Computed values

r²SCAN+D4 run on Nb3Se2 (P-3m1) finished: V/N = 20.6 Å^3/atom
r2SCAN meta-GGA run on NiCu3 (Fm-3m) finished: formation energy from the elements = 0.06 eV per atom